Computed values

crystal  symmetry  theory  result
Cu3LiP8  P-1  HSE06  cell volume 397.4 Å³; number of atoms in the cell 24
ScAsO3  R3m  WC  cell volume (hexagonal axes) 215.5 Å³; number of atoms in the cell 15
FeTeS  P21/c  MACE-MPA-0 (machine-learned potential)  cell volume (Z = 4) 198.0 Å³
Ag4TeF2  I4/mmm  HSE06+D3  cell volume 337.9 Å³; number of atoms in the cell 14; volume per atom 24.13 Å³
ZrAg4  I4/m  PBEsol  cell volume 174.1 Å³; number of formula units Z 2; volume per atom 17.41 Å³
Ga6N8ScY  C2/m  PET-OMat-S (machine-learned potential)  cell volume (32 atoms) 347.1 Å³
O8Se3Te  Pm  SCAN+rVV10  cell volume (Z = 1) 169.1 Å³
CdNa2O4Ti  I-4  r²SCAN  cell volume (Z = 2) 239.7 Å³; volume per atom 14.98 Å³
beta-H3RbSi  -  r²SCAN  cell volume 182.4 Å³; number of atoms in the cell 10; volume per atom 18.24 Å³
InAlGaSb3  Cm  LDA  cell volume 717.0 Å³; number of formula units Z 4
Se3Sr2  I4_1md  r²SCAN  cell volume 569.0 Å³; number of atoms in the cell 20; volume per atom 28.45 Å³
Ag8Al  I4/mmm  r²SCAN  cell volume (Z = 2) 306.4 Å³
CuPdSn  Pnma  r²SCAN  cell volume 193.6 Å³; number of formula units Z 4
SrCa2Se3  P-3m1  GAM  cell volume 174.9 Å³; number of formula units Z 1
La2MoO6  Ccce  PET-OMat-S (machine-learned potential)  cell volume (36 atoms) 549.5 Å³; volume per atom 15.26 Å³
O8Ti3V  P-4m2  PBE  cell volume 138.2 Å³; number of formula units Z 1